DFT results

CsCrF3 (space group C2/m) by GGA-PBEsol => volume of the conventional unit cell (20 atoms) 387.7 Å³, volume per atom 19.38 Å³
zinc-blende InSb (space group F-43m) by PBE+D3 => volume of the conventional unit cell (Z = 4) 282.4 Å³
Cs5CuO2Te (space group P4/mmm) by LDA+U => volume of the conventional unit cell 309.5 Å³, number of atoms in the cell 9
La2Tl2SSe3 (space group P3m1) by r2SCAN meta-GGA => volume of the conventional unit cell (8 atoms) 253.5 Å³
YAl (space group Cmcm) by GGA-PBEsol => volume of the conventional unit cell (8 atoms) 190.4 Å³, volume per atom 23.80 Å³
α-zirconium by PET-MAD-S 1.6 (machine-learned potential) => volume of the conventional unit cell (2 atoms) 47.21 Å³, volume per atom 23.61 Å³
Cu4Ag (space group C2/m) by PET-OMat-S (machine-learned potential) => volume of the conventional unit cell (Z = 2) 130.4 Å³, volume per atom 13.04 Å³
C2NbMo3 (space group P-3m1) by PET-MAD-S 1.6 (machine-learned potential) => volume of the conventional unit cell (12 atoms) 154.8 Å³
PdNiAg2 (space group Pmmm) by GGA-PBE => volume of the conventional unit cell 61.69 Å³, number of atoms in the cell 4
Cs3GaF6 (space group C2/m) by r2SCAN meta-GGA => volume of the conventional unit cell (Z = 2) 413.8 Å³
δ′-dititanium nitride by GFN1-xTB (tight binding) => volume of the conventional unit cell 147.0 Å³, number of formula units Z 4
Ru2MnGe (space group Fm-3m) by r2SCAN meta-GGA => volume of the conventional unit cell (Z = 4) 213.0 Å³
Rh3Te3BrCl2 (space group C2/m) by r2SCAN+rVV10 => volume of the conventional unit cell 863.6 Å³, number of formula units Z 4, volume per atom 23.99 Å³
Nb2CuCS2 (space group P3m1) by SevenNet-0 (machine-learned potential) => volume of the conventional unit cell 89.23 Å³, number of formula units Z 1, volume per atom 14.87 Å³
BC2P (space group P2221) by SevenNet-0 (machine-learned potential) (remark: doubtful: it relaxed to a cell whose proportions differ from the given one's by over 8%) => volume of the conventional unit cell (8 atoms) 65.06 Å³
Y3AsS2 (space group P-3m1) by GGA-PBEsol => volume of the conventional unit cell (6 atoms) 128.9 Å³, volume per atom 21.48 Å³
CsLiHgTe2 (space group I-4m2) by HSE06 hybrid DFT => volume of the conventional unit cell (Z = 2) 343.8 Å³
ditungsten carbide (space group Pnnm) by revTPSS => volume of the conventional unit cell 73.61 Å³, number of formula units Z 2, volume per atom 12.27 Å³
Na2HgSiS2Se2 (space group Fmm2) by r2SCAN meta-GGA => volume of the conventional unit cell 841.3 Å³, number of atoms in the cell 32
BaCaW2O8 (space group I-4m2) by HSE06 hybrid DFT => volume of the conventional unit cell 418.4 Å³, number of atoms in the cell 24, volume per atom 17.44 Å³
CdRhNiPb (space group F-43m) by LAK => volume of the conventional unit cell 289.3 Å³, number of atoms in the cell 16
Ti2CuAl3 (space group R-3m) by r2SCAN meta-GGA => volume of the conventional unit cell (hexagonal axes, Z = 3) 272.2 Å³
HfSn2O4 (space group P4_2/mbc) by r2SCAN+rVV10 => volume of the conventional unit cell 473.2 Å³, number of atoms in the cell 28, volume per atom 16.90 Å³
Lu2ZrS (space group R-3m) by r2SCAN meta-GGA => volume of the conventional unit cell (hexagonal axes) 283.1 Å³, number of atoms in the cell 12
AgZn (space group P4/mmm) by TPSS => volume of the conventional unit cell 30.70 Å³, number of formula units Z 1, volume per atom 15.35 Å³
Ba3SrAg4As2Sb2 (space group Cm) by r2SCAN meta-GGA => volume of the conventional unit cell 698.7 Å³, number of formula units Z 2
BAl3N4 (space group Cm) by PET-OMat-S+D3(BJ) (machine-learned potential) => volume of the conventional unit cell (32 atoms) 294.3 Å³
Hf4C2SiGe (space group P-6m2) by r2SCAN+D3(BJ) => volume of the conventional unit cell 123.6 Å³, number of atoms in the cell 8
C12H11Cl2HgNO3 (space group P-1) by r2SCAN+rVV10 => volume of the conventional unit cell 638.4 Å³, number of formula units Z 2
SiSn (space group P-3m1) by GGA-PBEsol => volume of the conventional unit cell 214.6 Å³, number of formula units Z 4
V3B4 (space group Immm) by r2SCAN meta-GGA => volume of the conventional unit cell 118.2 Å³, number of atoms in the cell 14, volume per atom 8.440 Å³
GeSn8C (space group R3m) by GFN1-xTB (tight binding) => volume of the conventional unit cell (hexagonal axes, Z = 3) 842.0 Å³, volume per atom 28.07 Å³